crystal; space group; functional; remark; total spin moment per formula unit [μB]
LiAsSe2; Cc; r2SCAN+D4; -; 0.00
triclinic V2O5·3H2O; P1, No. 1; r2SCAN; -; 0.00
orthorhombic AlBaHf; Cmcm, No. 63; PBEsol; -; 0.00
rhombohedral Cl4MnNa; R-3, No. 148; r2SCAN+U; -; 4.00
Rb2PdSe2; Immm; r2SCAN+rVV10; -; 0.00
orthorhombic Cu2La2Ni; Cmcm, No. 63; r2SCAN; -; 0.00
Li14Mn2O9; P-3; PBEsol+SOC; another spin order may be lower; 10.00
RuCo3Si4; R3; PBE; other calculations of this phase find no net moment; 0.63
ZnAu3GaSe4; Cm; r2SCAN+rVV10; -; 0.00
half-Heusler ZrPdPb; F-43m; r2SCAN; -; 0.00
orthorhombic AsLa4O2; Pnma, No. 62; r2SCAN+rVV10; the magnetic order is undecided; 0.00
tetragonal AsCa2Cl5Mn2; P-4m2, No. 115; r2SCAN+U+rVV10; -; 0.00
Nd3InN; Pm-3m; r2SCAN; other calculations of this phase find no net moment; 10.69
tetragonal Mn2Si2U; I4/mmm, No. 139; r2SCAN; -; 0.00
trigonal F6K2Os; P-3m1, No. 164; r2SCAN; -; 0.00
corundum-type O3V2; R-3c, No. 167; OFR2; other calculations of this phase find no net moment; 4.0
Na4Ti3OsO12; Pc; PBEsol; -; 0.00
wolframite-type MoNiO4; -; r2SCAN; other calculations of this phase find no net moment; 2.00
orthorhombic BaNb2Te4; Pbcm, No. 57; HSE06; -; 0.00
NaBa(CO3)F; P-6m2; r2SCAN; -; 0.00
rhombohedral Ba6In2O; R-3, No. 148; r2SCAN; the magnetic order is undecided; 0.89
tetragonal GdNbO4; I41/amd, No. 141; HSE06; other calculations of this phase find no net moment; 7.00
hexagonal Fe3Ni2Y; P6/mmm, No. 191; vdW-DF-cx; -; 7.21
tetragonal Ba2FeO6Te; I4/mmm, No. 139; r2SCAN+U; -; 0.00
tetragonal PtV3Zn8; P4/mmm, No. 123; r2SCAN; not the ground state; 4.48
TlVO2; P212121; PBE+U; another spin order may be lower; 2.0
B2 AlFe; -; HSE06; "doubtful: the cells may be in different spin or electronic states, so their differences needn't come from the stated change; other calculations of this phase find no net moment"; 0.86
Heusler AlHfNi2; Fm-3m, No. 225; r2SCAN+D3; -; 0.00
RbLiGeF6; F-43m; r2SCAN; -; 0.00
orthorhombic FeMnSi2; Immm, No. 71; r2SCAN; -; 4.50
cubic Na2Rh; Fm-3m, No. 225; PBEsol; another spin order may be lower; 0.71
monoclinic CoFI; P21/m, No. 11; LDA; another spin order may be lower; 2.93